## MgZrTi2N [P4/mmm, tetragonal]
r2SCAN results
ε2^inter(3 eV): 14
ε2^inter(5 eV): 6.4

## Ti4GeC2Sb [P-6m2]
r2SCAN results
ε2^inter(0.5 eV): 52
ε2^inter(0.75 eV): 40
ε2^inter(1 eV): 38
ε2^inter(1.25 eV): 22
ε2^inter(1.5 eV): 18
ε2^inter(2 eV): 16

## SrCaAu2Ge2 [P-3m1, trigonal]
r2SCAN results
ε2^inter(0.5 eV): 31
ε2^inter(0.75 eV): 15
ε2^inter(1 eV): 7.8
ε2^inter(1.25 eV): 15
ε2^inter(1.5 eV): 22
ε2^inter(2 eV): 12

## NbInSb [Fddd, orthorhombic]
r2SCAN results
ε2^inter(0.5 eV): 36
ε2^inter(0.75 eV): 29
ε2^inter(1 eV): 26
ε2^inter(1.25 eV): 23
ε2^inter(1.5 eV): 18
ε2^inter(2 eV): 25

## HfGaAl [Imma, orthorhombic]
r2SCAN results
ε2^inter(0.5 eV): 57
ε2^inter(0.75 eV): 44
ε2^inter(1 eV): 31
ε2^inter(1.25 eV): 29
ε2^inter(1.5 eV): 32
ε2^inter(2 eV): 33

## Hf2PS [R3m]
r2SCAN results
ε2^inter(3 eV): 6.1
ε2^inter(5 eV): 8.3

## Y2Ag15Zn2 [R-3m, rhombohedral]
r2SCAN results
ε2^inter(0.5 eV): 150
ε2^inter(0.75 eV): 59
ε2^inter(1 eV): 32
ε2^inter(1.25 eV): 19
ε2^inter(1.5 eV): 12
ε2^inter(2 eV): 7.3

## CaZr2Pd9 [P4/mmm, tetragonal]
r2SCAN results
ε2^inter(0.5 eV): 22
ε2^inter(0.75 eV): 11
ε2^inter(1 eV): 9.4
ε2^inter(1.25 eV): 5.7
ε2^inter(1.5 eV): 12
ε2^inter(2 eV): 38

## HfNi3Zn9 [C2/m, monoclinic]
r2SCAN results
ε2^inter(3 eV): 14
ε2^inter(5 eV): 8.3

## Sr2Ir3Ge [R-3m]
r2SCAN results
ε2^inter(0.5 eV): 67
ε2^inter(0.75 eV): 71
ε2^inter(1 eV): 50
ε2^inter(1.25 eV): 37
ε2^inter(1.5 eV): 32
ε2^inter(2 eV): 22

## Y3InO [Ama2]
r2SCAN+rVV10 results
ε2^inter(3 eV): 7.8
ε2^inter(5 eV): 4.6

## Y2MnZnC [P4/mmm, tetragonal]
r2SCAN results
ε2^inter(3 eV): 11
ε2^inter(5 eV): 5.1

## NbS [Pnma, orthorhombic]
r2SCAN results
ε2^inter(0.5 eV): 35
ε2^inter(0.75 eV): 41
ε2^inter(1 eV): 30
ε2^inter(1.25 eV): 20
ε2^inter(1.5 eV): 18
ε2^inter(2 eV): 21

## Sr2Zn3Al4Si [P-4m2, tetragonal]
r2SCAN results
ε2^inter(3 eV): 20
ε2^inter(5 eV): 4.9

## BaMg5 [P6/mmm, hexagonal]
r2SCAN results
ε2^inter(0.5 eV): 51
ε2^inter(0.75 eV): 34
ε2^inter(1 eV): 32
ε2^inter(1.25 eV): 34
ε2^inter(1.5 eV): 33
ε2^inter(2 eV): 16

## SrYPt4Si4 [P4mm]
r2SCAN results
ε2^inter(3 eV): 8.1
ε2^inter(5 eV): 7.3

## Sc3C2 [R-3m, rhombohedral]
r2SCAN+rVV10 results
ε2^inter(0.5 eV): 0.54
ε2^inter(0.75 eV): 2.7
ε2^inter(1 eV): 8.9
ε2^inter(1.25 eV): 9.8
ε2^inter(1.5 eV): 11
ε2^inter(2 eV): 13

## BaPt2CuGa4 [R-3m]
r2SCAN results
ε2^inter(0.5 eV): 65
ε2^inter(0.75 eV): 33
ε2^inter(1 eV): 19
ε2^inter(1.25 eV): 17
ε2^inter(1.5 eV): 16
ε2^inter(2 eV): 13

## Mg4Pd2CuAu [R-3m, rhombohedral]
r2SCAN results
ε2^inter(3 eV): 5.9
ε2^inter(5 eV): 2.9

## Y2Pd3Au3 [R32, rhombohedral]
r2SCAN results
ε2^inter(0.5 eV): 38
ε2^inter(0.75 eV): 31
ε2^inter(1 eV): 12
ε2^inter(1.25 eV): 13
ε2^inter(1.5 eV): 14
ε2^inter(2 eV): 19

## Zr6SnBi [Amm2, orthorhombic]
r2SCAN results
ε2^inter(0.5 eV): 64
ε2^inter(0.75 eV): 51
ε2^inter(1 eV): 42
ε2^inter(1.25 eV): 28
ε2^inter(1.5 eV): 25
ε2^inter(2 eV): 22

## Ba2Au2Al [C2/m, monoclinic]
r2SCAN results
ε2^inter(0.5 eV): 52
ε2^inter(0.75 eV): 41
ε2^inter(1 eV): 30
ε2^inter(1.25 eV): 24
ε2^inter(1.5 eV): 20
ε2^inter(2 eV): 13

## V7Ru [Im-3m, cubic]
r2SCAN results
ε2^inter(0.5 eV): 70
ε2^inter(0.75 eV): 39
ε2^inter(1 eV): 29
ε2^inter(1.25 eV): 25
ε2^inter(1.5 eV): 29
ε2^inter(2 eV): 30

## Mg3Pd [Pnma, orthorhombic]
r2SCAN results
ε2^inter(0.5 eV): 112
ε2^inter(0.75 eV): 58
ε2^inter(1 eV): 44
ε2^inter(1.25 eV): 28
ε2^inter(1.5 eV): 19
ε2^inter(2 eV): 9.3